Computed values

## La3MnFeS7 (space group P63)
r²SCAN results
vibrational Helmholtz free energy at 50 K: 34 meV atom⁻¹
vibrational Helmholtz free energy at 100 K: 30 meV atom⁻¹
vibrational Helmholtz free energy at 200 K: 12 meV atom⁻¹
vibrational Helmholtz free energy at 298 K: -17 meV atom⁻¹
vibrational Helmholtz free energy at 600 K: -146 meV atom⁻¹
vibrational Helmholtz free energy at 1000 K: -378 meV atom⁻¹